{"compound": "Ti6Pb2O", "space_group": "P-3m1", "system": "(10-11) surface, ending in 2 Ti over 2 Ti", "method": "r²SCAN", "vacuum work function [eV]": 3.64}
{"compound": "chalcopyrite AgGaS2", "space_group": "I-42d", "method": "SOGGA", "calculated electronic band gap [eV]": 1.00, "lab value": "band gap = 2.56 eV"}
{"compound": "hexagonal TaNb₃Se₆", "space_group": "P6₃22", "method": "r²SCAN", "magnitude of m_s(Ta) with SOC [μB]": 0.95}
{"compound": "triclinic Mg₇FeSi₄O₁₆", "space_group": "P1̄", "system": "T = 300 K", "method": "r2SCAN+U", "median heat-carrier MFP [nm]": 28, "median heat-carrier speed [km/s]": 4.4, "median phonon scattering time for heat-carrying modes [ps]": 6.2}
{"compound": "orthorhombic Tm₄Fe₄Ge₇", "space_group": "Fmm2", "method": "PBE", "cell volume per atom [A^3/atom]": 16.8}
{"compound": "orthorhombic ScIr₆Al₅", "space_group": "Immm", "method": "r²SCAN", "cell volume per atom [A^3/atom]": 13.9}
{"compound": "SrSiF", "space_group": "R-3m", "method": "r²SCAN", "F-site V_zz [×10²¹ V/m²]": -0.38, "asymmetry parameter η of the F EFG tensor": 0.00}
{"compound": "Li4Sr3As4", "space_group": "Immm", "method": "r²SCAN", "formation energy from the elements [eV per atom]": -1.13}
{"compound": "monoclinic zinc molybdenum oxide", "space_group": "P2/c", "system": "(010) surface plane, top layer 2 O, then Zn, from the bulk band edges", "method": "HSE06", "VBM depth below vacuum [eV]": 8.04}
{"compound": "orthorhombic La₃Cu₂Te₇", "space_group": "Ama2", "method": "r2SCAN+rVV10", "per-atom electron population of the occupied La(5d) states": 2.0, "per-atom electron population of the occupied La(4f) states": 0.2, "barycentre of the filled part of the La 4f band referenced to the Fermi energy [eV]": -1.55, "per-atom electron population of the occupied Cu(3d) states": 9.8, "barycentre of the filled part of the Cu 3d band referenced to the Fermi energy [eV]": -2.25, "per-atom electron population of the occupied Te(5s) states": 1.7}
{"compound": "monoclinic NpPuO₅", "space_group": "C2/c", "method": "r²SCAN", "electron band mass [m_e]": 6.70}
{"compound": "body-centered cubic columbium", "system": "Si at infinite dilution", "method": "r²SCAN", "remark": "it replaces Nb", "solution energy E_sol (elemental solute reference) [eV]": -1.11, "heat of solution ΔH_sol at the solubility limit [eV]": 0.85, "ΔV [Å³ per solute atom]": -5.5, "maximum binding energy between the solute and a neighbouring vacancy [eV]": 0.53}
{"compound": "CoRhTiSe4", "space_group": "Cm", "method": "r²SCAN", "remark": "elastically unstable", "elastic stiffness C11 [GPa]": 84.6, "elastic stiffness C12 [GPa]": 15.7, "elastic stiffness C13 [GPa]": 51.5, "elastic stiffness C22 [GPa]": 133, "elastic stiffness C23 [GPa]": 57.5, "elastic stiffness C33 [GPa]": 149}
{"compound": "orthorhombic BaMg₄Au", "space_group": "Pmma", "method": "r²SCAN", "450 nm reflectance [%]": 64, "550 nm reflectance [%]": 67, "633 nm reflectance [%]": 67, "650 nm reflectance [%]": 67}
{"compound": "cubic Co₁₃Sn₃", "space_group": "Pm3̄m", "method": "PET-OMat-S (machine-learned potential)", "remark": "without LO-TO splitting", "maximum zone-center phonon frequency (no LO-TO splitting) [cm-1]": 253}
{"compound": "orthorhombic In₃Te", "space_group": "Imma", "method": "r2SCAN+rVV10", "450 nm reflectance [%]": 69, "550 nm reflectance [%]": 66, "633 nm reflectance [%]": 63, "650 nm reflectance [%]": 62}
{"compound": "SrMg4Au", "space_group": "Pmma", "method": "r²SCAN", "unscreened intraband plasma energy [eV]": 4.40, "lowest bare plasma energy over all polarisations [eV]": 3.15, "lowest bulk plasmon energy [eV]": 9.54, "plasmonic figure of merit −ε′/ε″ at 633 nm": 0.96, "percentage of solar radiation absorbed by an opaque slab [%]": 27, "visible transmittance T_vis at a film thickness of 10 nm [%]": 27}
{"compound": "quartz (silicon(IV) oxide)", "space_group": "P3₂21", "system": "B_Si-B_Si associate", "method": "HSE06", "association energy (positive if bound) for (B_Si-B_Si)⁻ formed from B_Si⁻ + B_Si⁰ [eV]": 0.67, "association energy (positive if bound) for (B_Si-B_Si)²⁻ formed from B_Si⁻ + B_Si⁻ [eV]": -1.37}
{"compound": "rhombohedral Sc₂Ru₃Zn", "space_group": "R3̄m", "method": "r²SCAN", "bare plasma frequency ω_pl [eV]": 4.17, "Fermi-surface rms average of v_F [×10⁵ m/s]": 4.26, "ρ·λ [×10⁻¹⁶ Ω m²]": 12.8, "lowest Drude plasma frequency [eV]": 3.94, "largest principal plasma frequency [eV]": 4.29, "product of resistivity and electron mean free path along the most favourable axis [×10⁻¹⁶ Ω m²]": 11.9}
{"compound": "monoclinic Cu₂GaAlSe₂S₂", "space_group": "C2", "method": "r²SCAN", "Δa/a (%) per 1% ΔV/V": 0.34, "per cent change in b-axis length for a unit-cell volume change of 1 per cent": 0.30, "Δc/c (%) per 1% ΔV/V": 0.35}
{"compound": "tetragonal La₂MoO₆", "space_group": "I4̄2m", "method": "r²SCAN", "largest component of the Pockels tensor [pm/V]": 2.56, "(n³r)_max [pm/V]": 19.6, "maximum n³r/ε with ε along the applied field [pm/V]": 1.45}
{"compound": "corundum aluminum(III) oxide", "system": "Ga hopping between interstitial positions, 3+ charge state", "method": "HSE06", "migration barrier for 3D diffusion [eV]": 2.67}
{"compound": "Zr5VAu2", "space_group": "P-4m2", "method": "r²SCAN", "Fermi-level density of states g(E_F) in the presence of SOC [per eV per atom]": 0.57}
{"compound": "monoclinic LaAg₃P₂S₈", "space_group": "C2/c", "method": "r²SCAN", "ΔE_hull [meV per atom]": 12, "atomisation energy per atom [eV per atom]": 3.78, "volumetric mass density [g/cc]": 4.00}